Al10Ru2Y (Cmcm, #63)
functional: DFT (r2SCAN)
root-mean-square Fermi velocity: 3.43 10⁵ m/s
plasma frequency along a: 2.00 eV
plasma frequency along b: 2.25 eV
plasma frequency along c: 2.23 eV

Ba3ZnRu2O9 (P63/mmc)
functional: DFT (r2SCAN)
energy of formation: -2.13 eV/atom

CaYAu2 (Amm2)
functional: DFT (r2SCAN)
reflectance (450 nm): 47 %
reflectance (550 nm): 57 %
reflectance (633 nm): 60 %
reflectance (650 nm): 62 %

Sn3Pd12Ge (P4/mmm, #123)
functional: DFT (r2SCAN)
states at Fermi level with spin-orbit coupling: 0.24 per eV per atom

amorphous palladium-copper-nickel-phosphorus (40 at.% Pd, 20 at.% Cu, 20 at.% Ni and 20 at.% P)
functional: DFT (r2SCAN)
remark: a learned potential made the glass; this method failed its lab check
total thermal conductivity (600 K): 10.6 W/(m K)

ZrY6O12 (R-3, #148), (21-31)-oriented surface, terminated by O (out of 3 O) over 3 O and O, from the bulk band edges
functional: hybrid DFT (HSE06)
surface electron affinity: 5.31 eV

C4H7O3N (Pc, #7)
functional: hybrid DFT (HSE06)
calculated least direct gap: 6.84 eV
calculated band gap with spin-orbit coupling: 6.70 eV

C15H18N2O2S (P-1, #2)
functional: r2SCAN+rVV10
electrons per atom (filled shells, C 2p): 2.8
band centre from the valence band top (filled shells, C 2p): -5.08 eV
electrons per atom (filled shells, H 1s): 0.7
band centre from the valence band top (filled shells, H 1s): -5.65 eV
electrons per atom (filled shells, O 2p): 4.5
band centre from the valence band top (filled shells, O 2p): -4.26 eV

Hf4C3P (R-3m)
functional: DFT (r2SCAN)
bulk modulus: 214 GPa

GaAl3O4 (P1, #1), uniaxial strain ε = -1.2% along [001]
functional: DFT (PBEsol)
lowest optical phonon at the zone centre (negative if imaginary): 133.7 cm⁻¹
mean electronic relative permittivity: 4.261
long-wavelength refractive index (mean over directions): 2.064

Al6CoSi2 (P31m, #157), point defect Ni(Si), 1/12 substitution
functional: DFT (PBEsol)
density of states within about 0.4 eV of the Fermi level: 0.273 states/eV per atom

Ca2Rh4SbAs3 (P-4m2)
functional: DFT (r2SCAN)
volume: 18.6 Å³/atom

AlAu2Ag5 (Pbam, #55)
functional: DFT (r2SCAN)
field gradient Vzz (Al): 0.89 ×10²¹ V/m²
field gradient's asymmetry (Al): 0.12
quadrupole coupling size (Al): 3.15 MHz
highest NQR line (Al): 0.944 MHz

RhFe4Cr (F-43m, #216), biaxial ε_∥ = +2.25%, (001) plane
functional: SevenNet-0 (machine-learned potential)
energy relative to the unstrained cell: 8.167 meV/atom
mean in-plane stress, positive in tension: 4.940 GPa

carbon dioxide phase III, P = 0.5 GPa
functional: HISS
calculated smallest direct gap: 9.898 eV
hole mass (harmonic mean over directions): 2.659 m_e

ZnSb3O8 (P-421m, #113)
functional: DFT (r2SCAN)
volume: 11.9 Å³/atom

C24H32Br6N4Pb (P-1, #2)
functional: r2SCAN+rVV10
mean Bader charge (N): -1.13 e
mean Bader charge (H): 0.20 e
mean Bader charge (Pb): 1.17 e
mean Bader charge (C): 0.05 e
mean Bader charge (Br): -0.70 e

Ag5LaBa2S6 (C2/m, #12), point defect Zr(La), growth conditions most conducive to defect formation
functional: r2SCAN with HSE06 band edges
remark: further charges may be stable
formation energy with Fermi level at valence band top (charge +1): -0.39 eV
formation energy with Fermi level at valence band top (charge 0): 1.23 eV

orthorhombic aluminum tetraoxycarbide (110) covered by face-centered cubic gold (111)
functional: r2SCAN+rVV10
shortest distance across: 2.31 Å
interface dipole: -0.0703 eV

indium antimonide-I, point defect Sn(Sb), growth conditions most conducive to defect formation
functional: r2SCAN+rVV10 with HSE06 band edges
formation energy with Fermi level at valence band top (charge 0): 0.57 eV
formation energy with Fermi level at valence band top (charge -1): 0.64 eV

yttrium indium oxide (P63cm, #185)
functional: Boltzmann equation in r2SCAN
share of the lattice thermal conductivity that is tunnelling between modes at 300 K by the Boltzmann equation in r2SCAN: 4.37 %
ratio of the best direction's lattice thermal conductivity to the worst's at 300 K by the Boltzmann equation in r2SCAN: 1.10
lattice thermal conductivity in its worst direction at 300 K by the Boltzmann equation in r2SCAN: 12.12 W/(m K)
mean width of the phonons, as a share of their frequency, at 300 K by the Boltzmann equation in r2SCAN: 1.76 %
mean lattice thermal conductivity in r2SCAN at 300 K: 12.5 W/(m K)

PtIrSr (Imma, #74)
functional: DFT (r2SCAN)
remark: metallic, and in good metals electrons carry most of the heat
bulk over shear modulus: 2.20
longitudinal sound speed: 4.18 km/s
transverse sound speed: 2.22 km/s
mean sound speed: 2.48 km/s
Debye temperature: 275 K
minimum lattice thermal conductivity: 0.66 W/(m K)

Hf4ScP5 (R-3m, #166)
functional: DFT (r2SCAN)
mean Bader basin volume (Sc): 10.5 Å³
mean Bader basin volume (Hf): 13.2 Å³
mean Bader basin volume (P): 23.3 Å³

Sr5N2S2 (C2/m)
functional: r2SCAN+rVV10
elastic constant (C11): 91.8 GPa
elastic constant (C12): 41.4 GPa
elastic constant (C13): 30.7 GPa
elastic constant (C22): 94.0 GPa
elastic constant (C23): 50.2 GPa
elastic constant (C33): 70.9 GPa